When GdHfB8 (Cmmm) is calculated with DFT (r2SCAN), the cell volume (Z = 4) is 388.4 Å³.
When GeSi2 (I4/mmm) is calculated with PET-OMat-S (machine-learned potential), the cell volume is 101.0 Å³, the number of formula units Z is 2 and the volume per atom is 16.84 Å³.
When CaScPb6 (P4/mmm) is calculated with PET-OMat-S (machine-learned potential), the cell volume (8 atoms) is 234.5 Å³ and the volume per atom is 29.32 Å³.
We ran DFT (r2SCAN) on Cu23Sn6 (Fm-3m) and found that its cell volume is 1637 Å³ and its number of atoms in the cell is 116.
We ran DFT (r2SCAN) on NiBe (Pm-3m) and found that its cell volume (Z = 1) is 17.34 Å³.
When ZrNbPd12Sb2 (I4/mmm) is calculated with DFT (PBEsol), the cell volume is 499.3 Å³, the number of atoms in the cell is 32 and the volume per atom is 15.60 Å³.
We ran SevenNet-0 (machine-learned potential) on Sr2AlBiO6 (I4/m) and found that its cell volume is 261.3 Å³ and its number of atoms in the cell is 20.
We ran PET-MAD-S 1.6+D3(BJ) (machine-learned potential) on Mg5Hg2SeTe6 (Imm2) and found that its cell volume is 908.4 Å³ and its number of formula units Z is 2.
When Hf5Te4 (I4/m) is calculated with PET-OMAD-S (machine-learned potential), the cell volume (Z = 2) is 421.6 Å³.
When Pb3Hg2ZnS6 (P3m1) is calculated with r2SCAN+SOC, the cell volume is 345.7 Å³, the number of formula units Z is 1 and the volume per atom is 28.80 Å³.
When CeYC2Cl2 (Cm) is calculated with r2SCAN+rVV10, the cell volume (12 atoms) is 248.8 Å³.
When ordered CdS0.5Te0.5 (I-42d) is calculated with DFT (r2SCAN), the cell volume (16 atoms) is 480.5 Å³.